Compound; Space group; Functional; Remark; Result
monoclinic CrTiCl₂F₄; #15; r2SCAN+U; -; unit-cell volume (32 atoms) 635.2 Å³
trigonal Ca-Sc-Cu-Pb compound CaScCu₂Pb₂; #164; PET-OMat-S (machine-learned potential); -; "cell volume 134.9 Å³; number of formula units Z 1"
WGeAs; C2/m; r2SCAN; -; "unit cell volume 202.4 Å³; number of formula units Z 4; volume per atom 16.87 Å³"
GaSBr; C2/m; PET-OMat-S+D3(BJ) (machine-learned potential); -; cell volume (Z = 4) 311.2 Å³
tetragonal Cr-Co-Pd compound CrCoPd₆; #123; r2SCAN; not the ground state; volume of the conventional unit cell (Z = 1) 115.8 Å³
monoclinic Dy₂Sc₃S₆ (dysprosium scandium sulfide); #12; r2SCAN; -; volume of the unit cell (Z = 2) 452.5 Å³
tetragonal BaCa₂MnPHF₄; #129; r2SCAN; -; conventional cell volume (Z = 2) 324.8 Å³
orthorhombic ordered Sr₀.₅Ca₀.₅Al₂O₄; #44; r2SCAN; -; "cell volume V (28 atoms) 355.6 Å³; volume per atom 12.70 Å³"
orthorhombic SrTiB₄ (strontium titanium boride); #65; r2SCAN; -; "volume of the conventional unit cell 131.1 Å³; number of formula units Z 2; volume per atom 10.93 Å³"
rhombohedral SbSiTe₃; #148; r2SCAN+rVV10; -; "cell volume V (hexagonal axes) 972.9 Å³; number of formula units Z 6"
Ta4GaP; P4/mcc; r2SCAN; -; "unit cell volume 193.0 Å³; number of formula units Z 2"
rhombohedral Pb₄SnSe₄Te; #160; rev-vdW-DF2; -; volume of the unit cell (hexagonal axes, 30 atoms) 897.9 Å³